- ZnMgS2 (space group Pmc21): PBEsol+D3(BJ) mean electron effective mass 0.21 m_e
- Ga2PtBr8 (space group C2/m): r²SCAN+rVV10 mean electron effective mass 5.40 m_e
- VNaK3Cl6 (space group R-3c): r²SCAN+U+rVV10 mean electron effective mass 16.00 m_e
- Mg2Ba2P3 (space group C2/m): r²SCAN+rVV10 mean electron effective mass 0.63 m_e
- CoNb2O6 (space group P42/mnm): r²SCAN+U mean electron effective mass 2.30 m_e
- C4H4N8 (space group P21/c), at a pressure of 2 GPa: rVV10 mean electron effective mass 1.47 m_e
- AuBa2N (space group R3m): DFT (r2SCAN) mean electron effective mass 0.44 m_e
- InSiP (space group R3m): BLYP mean electron effective mass 0.05 m_e
- Na3Ho2SbSe6 (space group C2/m): r²SCAN+rVV10 mean electron effective mass 0.85 m_e
- Sc2IBr3 (space group C2/m): r²SCAN+rVV10 mean electron effective mass 3.10 m_e
- NiVBr6 (space group P-31m): r²SCAN+U+rVV10 mean electron effective mass 2.90 m_e
- Co2FeF8 (space group Fmm2): r²SCAN+U mean electron effective mass 9.30 m_e
- HgPb3STe3 (space group R3m): rev-vdW-DF2 mean electron effective mass 0.42 m_e
- Be2Pr2SiO7 melilite: DFT (r2SCAN) mean electron effective mass 0.91 m_e
- RuNi2Na3O6 (space group C2/m): r²SCAN+U mean electron effective mass 1.40 m_e
- HgZn5Se6 (space group C222): DFT (PBEsol) mean electron effective mass 0.07 m_e
- In2Ag2TeSe3 (space group C2): r²SCAN+rVV10 mean electron effective mass 0.07 m_e
- HgMgBaF6 (space group Imma): DFT (r2SCAN) mean electron effective mass 0.69 m_e
- Sc2TeS2 (space group Cc): DFT (r2SCAN) (remark: doubtful) mean electron effective mass 0.46 m_e
- Pb2AgBrCl4 (space group C2/m): r²SCAN+rVV10 mean electron effective mass 0.55 m_e
- SnSrS3 (space group Cmcm): HSE12+SOC mean electron effective mass 0.20 m_e
- hematite (Fe2O3): r²SCAN+U mean electron effective mass 7.70 m_e
- OsMnKO6 (space group P312): DFT (r2SCAN) mean electron effective mass 8.20 m_e
- Rb3AcTa2O8 (space group P-3m1): DFT (r2SCAN) mean electron effective mass 0.50 m_e